Simulation summary

Compound; Symmetry; Theory; Remark; Result
Ir6MnRu; No. 123; DFT-PBEsol; -; volume of the unit cell (8 atoms) 109.6 Å³
Al2Sc2Zr; I4/mmm; r2SCAN+SOC; -; volume of the unit cell (10 atoms) 205.4 Å³
Cu3Ta; No. 123; PET-OMat-S (machine-learned potential); doubtful; volume of the unit cell (4 atoms) 55.42 Å³
Cl2Cs2I4Sn; No. 139; DFT-PBE; -; "volume of the unit cell 805.4 Å³; number of atoms in the cell 18"
NaSr4TlN2; R-3m; r2SCAN+rVV10; -; "volume of the unit cell (hexagonal axes, 24 atoms) 701.0 Å³; volume per atom 29.21 Å³"
B2 MnPd; Pm-3m; DFT-PBEsol; not the ground state; "volume of the unit cell 28.91 Å³; number of atoms in the cell 2"
BaBr8Pb2Sr; No. 2; rVV10; -; volume of the unit cell (12 atoms) 443.8 Å³
Cd2Hg2MgTe5; No. 160; DFT-r2SCAN; -; "volume of the unit cell (hexagonal axes) 1052 Å³; number of formula units Z 3; volume per atom 35.05 Å³"
ottemannite Sn2S3; Pnma; PBE+D3; -; "volume of the unit cell 459.6 Å³; number of formula units Z 4"
Se2TeZn3; No. 9; r2SCANh; -; "volume of the unit cell 589.4 Å³; number of atoms in the cell 24; volume per atom 24.56 Å³"
AsBiGaIn; No. 156; DFT (LDA); -; volume of the unit cell (Z = 1) 116.0 Å³
MgSe3Sn2; No. 15; MACE-MPA-0 (machine-learned potential); -; "volume of the unit cell 618.8 Å³; number of atoms in the cell 24"
BaP2Ti; No. 63; PET-OMAD-S (machine-learned potential); -; "volume of the unit cell 369.8 Å³; number of formula units Z 4"
HgMn3S4; No. 25; DFT-r2SCAN; not the ground state; "volume of the unit cell (8 atoms) 185.6 Å³; volume per atom 23.20 Å³"
P2PdS8Tl4; No. 2; r2SCAN+rVV10; -; volume of the unit cell (15 atoms) 370.8 Å³
zircon-type lutetium phosphate; No. 141; LAK; -; "volume of the unit cell 278.6 Å³; number of atoms in the cell 24"
Fe3Al5; P4/mmm; rMS-RPBEl; -; volume of the unit cell (Z = 1) 100.1 Å³
ScTaO4; P-4m2; DFT-PBE; -; "volume of the unit cell 64.15 Å³; number of formula units Z 1; volume per atom 10.69 Å³"
GaMoTi4; No. 124; DFT-HSE06; -; "volume of the unit cell 201.5 Å³; number of formula units Z 2"
CuGaHg2STe3; No. 8; DFT-r2SCAN; -; "volume of the unit cell 459.7 Å³; number of formula units Z 2; volume per atom 28.73 Å³"
AlN2Sc; No. 33; DFT-r2SCAN; -; "volume of the unit cell 193.9 Å³; number of formula units Z 4; volume per atom 12.12 Å³"
Cl4In2Zn; No. 62; r2SCAN+rVV10; -; volume of the unit cell (28 atoms) 791.3 Å³
Al4Ba3Si; No. 186; DFT-r2SCAN; -; "volume of the unit cell 450.4 Å³; number of formula units Z 2"
GeMg2N4Si; No. 7; PET-MAD-S 1.6 (machine-learned potential); -; "volume of the unit cell 178.9 Å³; number of formula units Z 2; volume per atom 11.18 Å³"
Hf5Sb2VZr; No. 38; DFT-PBEsol; -; "volume of the unit cell 371.0 Å³; number of formula units Z 2"
InAl5P4As2; P3m1; DFT (LDA); -; "volume of the unit cell 258.5 Å³; number of formula units Z 1"
scandium niobate; No. 14; DFT-PBE; -; "volume of the unit cell (Z = 2) 133.4 Å³; volume per atom 11.12 Å³"
LaPtSi; No. 109; DFT (LDA); -; volume of the unit cell (12 atoms) 255.1 Å³
Ca6GeO2Si; No. 44; DFT-PBEsol; -; "volume of the unit cell 408.5 Å³; number of formula units Z 2"
Ag3PSe4; No. 31; DFT-HSE06; doubtful: this method may have relaxed the cell to another structure than the given one; "volume of the unit cell 404.0 Å³; number of atoms in the cell 16"
As4BeCdGe2; No. 82; DFT-PBEsol; -; "volume of the unit cell 354.7 Å³; number of formula units Z 2; volume per atom 22.17 Å³"
2H-copper aluminum oxide; -; DFT-r2SCAN; -; volume of the unit cell (8 atoms) 79.16 Å³